Compound	Space group	Theory	Result
Au2Al	Cmc21	PBEsol	volume of the unit cell (12 atoms) 201.2 Å³
tetragonal Hg<sub>5</sub>S<sub>3</sub>Te<sub>2</sub>	#119	PBE	volume of the unit cell 614.2 Å³; number of formula units Z 2
tetragonal Ga<sub>4</sub>B<sub>6</sub>P<sub>7</sub>O<sub>28</sub>(PO<sub>4</sub>)<sub>3</sub>	#81	r2SCAN	volume of the unit cell 709.2 Å³; number of formula units Z 1
rhombohedral Rh	#166	MEAM (force field)	volume of the unit cell (hexagonal axes, 9 atoms) 123.5 Å³; volume per atom 13.73 Å³
monoclinic Hf<sub>2</sub>H<sub>4</sub>SeS<sub>3</sub>	#8	r2SCAN+D3(BJ)-ATM	volume of the unit cell 399.8 Å³; number of formula units Z 2
rhombohedral InAlPSb	#160	PBE	volume of the unit cell (hexagonal axes) 338.1 Å³; number of formula units Z 3
In2Al2AsSb3	Pmm2	r2SCAN	volume of the unit cell (8 atoms) 243.3 Å³
trigonal SrMg<sub>2</sub>Br<sub>6</sub>	#162	HSE06+D3	volume of the unit cell 261.1 Å³; number of atoms in the cell 9
trigonal InGaP<sub>2</sub>	#156	PBEsol	volume of the unit cell 90.73 Å³; number of formula units Z 1
monoclinic In<sub>2</sub>CTe	#8	MACE-MPA-0 (machine-learned potential)	volume of the unit cell 201.3 Å³; number of formula units Z 2; volume per atom 25.16 Å³
cubic HfAgCuAl	#216	r2SCAN	volume of the unit cell (Z = 4) 258.2 Å³
zincblende GaN	#216	r2SCAN+rVV10	volume of the unit cell 90.40 Å³; number of atoms in the cell 8